Within DFT (r2SCAN), antimony-121 Mössbauer spectra of Hf6IrSb2 (P-62m) is found to have a Sb Mössbauer shift δ (w.r.t. InSb) of 2.38 mm/s, an antimony nuclear quadrupole coupling e²Qq of 0.90 mm/s, an antimony electric field gradient (V_zz) of -2.06 ×10²¹ V/m² and a η_Q(Sb) of 0.00.

The 121Sb Mössbauer spectrum of BaAg6Sb2 (P4/mmm) was studied in DFT (r2SCAN), where its Sb Mössbauer shift δ (w.r.t. InSb) equals -0.12 mm/s, its antimony nuclear quadrupole coupling e²Qq equals -10.98 mm/s, its antimony electric field gradient (V_zz) equals 25.1 ×10²¹ V/m² and its η_Q(Sb) equals 0.00.

The 121Sb Mössbauer spectrum of Ca4Bi2Sb (I-42d) was studied in r2SCAN+rVV10, where its Sb Mössbauer shift δ (w.r.t. InSb) equals 1.10 mm/s, its antimony nuclear quadrupole coupling e²Qq equals -2.14 mm/s, its antimony electric field gradient (V_zz) equals 4.88 ×10²¹ V/m² and its η_Q(Sb) equals 0.00.

Antimony-121 Mössbauer spectra of Cs4KCuSb2 (R-3m) was studied in r2SCAN+rVV10, where its Sb Mössbauer shift δ (w.r.t. InSb) equals 0.93 mm/s and its antimony nuclear quadrupole coupling e²Qq equals 0.00 mm/s.

The 121Sb Mössbauer spectrum of Y6Si2SbSe3 (C2/m) was studied in r2SCAN+rVV10, where its Sb Mössbauer shift δ (w.r.t. InSb) equals 1.57 mm/s, its antimony nuclear quadrupole coupling e²Qq equals -0.76 mm/s, its antimony electric field gradient (V_zz) equals 1.73 ×10²¹ V/m² and its η_Q(Sb) equals 0.01.

Antimony-121 Mössbauer spectra of Y6Mg5Sb (Cmmm) was studied in DFT (r2SCAN), where its Sb Mössbauer shift δ (w.r.t. InSb) equals 1.26 mm/s, its antimony nuclear quadrupole coupling e²Qq equals -1.21 mm/s, its antimony electric field gradient (V_zz) equals 2.77 ×10²¹ V/m² and its η_Q(Sb) equals 0.40.

Antimony-121 Mössbauer spectra of half-Heusler DyPtSb was studied in DFT (r2SCAN), where its Sb Mössbauer shift δ (w.r.t. InSb) equals 1.52 mm/s and its antimony nuclear quadrupole coupling e²Qq equals 0.00 mm/s.

Antimony-121 Mössbauer spectra of MgAu6Sb (P4/mmm) was studied in DFT (r2SCAN), where its Sb Mössbauer shift δ (w.r.t. InSb) equals -2.80 mm/s, its antimony nuclear quadrupole coupling e²Qq equals -3.63 mm/s, its antimony electric field gradient (V_zz) equals 8.28 ×10²¹ V/m² and its η_Q(Sb) equals 0.00.

Within DFT (r2SCAN), antimony-121 Mössbauer spectra of SrRhSbO6 (P312) is found to have a Sb Mössbauer shift δ (w.r.t. InSb) of 7.04 mm/s, an antimony nuclear quadrupole coupling e²Qq of -2.17 mm/s, an antimony electric field gradient (V_zz) of 4.96 ×10²¹ V/m² and a η_Q(Sb) of 0.00.

Within DFT (r2SCAN), antimony-121 Mössbauer spectra of Mg14CoSb (P-6m2) is found to have a Sb Mössbauer shift δ (w.r.t. InSb) of -1.04 mm/s.

Within DFT (r2SCAN), antimony-121 Mössbauer spectra of Sc6FeSb2 (P-62m) is found to have a Sb Mössbauer shift δ (w.r.t. InSb) of 1.80 mm/s, an antimony nuclear quadrupole coupling e²Qq of 0.12 mm/s, an antimony electric field gradient (V_zz) of -0.28 ×10²¹ V/m² and a η_Q(Sb) of 0.00.

Antimony-121 Mössbauer spectra of Ca2Pd6Sb3 (P-62m) was studied in DFT (r2SCAN), where its Sb Mössbauer shift δ (w.r.t. InSb) equals 1.63 mm/s, its antimony nuclear quadrupole coupling e²Qq equals -1.15 mm/s, its antimony electric field gradient (V_zz) equals 2.62 ×10²¹ V/m² and its η_Q(Sb) equals 0.32.